Within r2SCAN+D3(BJ), monoclinic GaTe (C2/m, No. 12) is found to have a unit cell volume of 731.9 Å³, a number of atoms in the cell of 24 and a volume per atom of 30.49 Å³.

Within DFT-r2SCAN, Mn8FeGe7N16 (P-4) is found to have a conventional cell volume (32 atoms) of 372.5 Å³ and a volume per atom of 11.64 Å³.

NaInSn2 (P212121) was studied in r2SCAN+rVV10, where its unit-cell volume equals 472.8 Å³, its number of atoms in the cell equals 16 and its volume per atom equals 29.55 Å³.

Within DFT-r2SCAN, PdAg4Au7 (P-1, No. 2) is found to have a unit cell volume of 206.0 Å³ and a number of formula units Z of 1.